CdTe (110) covered by Ba₂ZrS₄ (001)
functional: r2SCAN+rVV10
interface separation energy: 0.34 J m-2
shortest film–substrate distance: 2.58 Å
interface dipole: -1.24 eV

Cr (110) on a zircon-structured YVO₄ (100) substrate
functional: r2SCAN+rVV10
remark: this method failed a lab check: a work of adhesion's change between two substrates
work of interfacial separation per unit area: 1.46 J m-2
min(W_sep, 2γ_metal): 1.46 J m-2
wetting angle: 122 deg

Fm-3m Co2MnGe(111) on R-3m RbErS2(0001)
functional: r2SCAN+rVV10
remark: this method failed a lab check: work of separation
interface separation energy: 0.46 J m-2

I-42d CuGaS2(110) on I-42d ZnGeP2(110)
functional: r2SCAN+rVV10
interface separation energy: 1.69 J m-2
shortest film–substrate distance: 2.23 Å
interface dipole: 0.00885 eV

ScAl₃N₄ (010) [wurtzite (11-20)] covered by Sr₃Sn₂O₇ (001)
functional: r2SCAN+rVV10
interface separation energy: 2.11 J m-2
shortest film–substrate distance: 1.75 Å
interface dipole: 0.00 eV

BP (111)B covered by Li₂O (111)
functional: r2SCAN+rVV10
interface separation energy: 1.52 J m-2
shortest film–substrate distance: 1.34 Å
interface dipole: -3.42 eV

R-3c RhF3(10-14) on C2/m MgV2O6(001), fit 2
functional: r2SCAN+rVV10
interface separation energy: 1.60 J m-2
shortest film–substrate distance: 1.98 Å
interface dipole: 2.02 eV

SnS₂ (0001) covered by YH₂ (111)
functional: r2SCAN+rVV10
remark: this method failed a lab check: work of separation
interface separation energy: 2.43 J m-2

FePt (001) covered by Zn (0001), fit 3
functional: r2SCAN+rVV10
interface separation energy: 3.08 J m-2
shortest film–substrate distance: 2.48 Å
interfacial contact potential: -0.859 eV

hexagonal CdS (101̄0) covered by InGaO₃ (101̄0)
functional: r2SCAN+rVV10
interface separation energy: 0.71 J m-2
shortest film–substrate distance: 2.27 Å
interface dipole: -0.40 eV

Y₂Ti₂O₇ (100) covered by Ag₂BaSnS₄ (001)
functional: r2SCAN+rVV10
interface separation energy: 0.938 J m-2
shortest film–substrate distance: 2.38 Å
interface dipole: 0.331 eV

Im-3m Li(100) on I-42m NiSi3P4(102)
functional: r2SCAN+rVV10
remark: this method failed a lab check: work of separation
interface separation energy: 1.86 J m-2

AlNbO₄ (110) covered by WB (001)
functional: r2SCAN+rVV10
remark: this method failed a lab check: work of separation
interface separation energy: 1.24 J m-2

SnO (001) covered by Mg₃NF₃ (100)
functional: r2SCAN+rVV10
interface separation energy: 0.29 J m-2
shortest film–substrate distance: 3.43 Å
interface dipole: -0.16 eV

BaPd (010) covered by NiGe (101)
functional: r2SCAN+rVV10
interface separation energy: 1.59 J m-2
shortest film–substrate distance: 2.43 Å
interfacial contact potential: 2.69 eV

Ia-3 Lu2O3(100) on P42/mmc PtS(101)
functional: r2SCAN+rVV10
interface separation energy: 1.26 J m-2
shortest film–substrate distance: 1.97 Å
interface dipole: -0.319 eV

Sb₂Se₃ (100) covered by SnO₂ (100)
functional: r2SCAN+rVV10
interface separation energy: 0.38 J m-2
shortest film–substrate distance: 2.23 Å
interface dipole: 1.00 eV

InSe (0001) [P6₃/mmc] covered by TbAs (100)
functional: r2SCAN+rVV10
remark: this method failed a lab check: work of separation
interface separation energy: 0.356 J m-2

ZnP₂ (001) covered by ZnO (101̄0)
functional: r2SCAN+rVV10
interface separation energy: 1.32 J m-2
shortest film–substrate distance: 1.99 Å
interface dipole: -0.16 eV

InGaSb₂ (100) [zincblende (110)] covered by TiNb₃O₆ (101̄1)
functional: r2SCAN+rVV10
interface separation energy: 0.85 J m-2
shortest film–substrate distance: 2.15 Å
interface dipole: -0.05 eV

rhombohedral Al₂O₃ (011̄2) covered by ZnO (101̄0)
functional: r2SCAN+rVV10
interface separation energy: 1.39 J m-2
shortest film–substrate distance: 1.86 Å
interface dipole: 0.360 eV

Pm-3m LaSn3(100) on Fm-3m TiC(100)
functional: r2SCAN+rVV10
interface separation energy: 1.59 J m-2
shortest film–substrate distance: 2.28 Å
interfacial contact potential: -0.05 eV

tetragonal PbTiO₃ (100) covered by TbMg (110)
functional: r2SCAN+rVV10
remark: this method failed a lab check: work of separation
interface separation energy: 2.58 J m-2

Sb₂Te₃ (0001) covered by Sr₂SnS₄ (100)
functional: r2SCAN+rVV10
interface separation energy: 0.27 J m-2
shortest film–substrate distance: 3.24 Å
interface dipole: -0.27 eV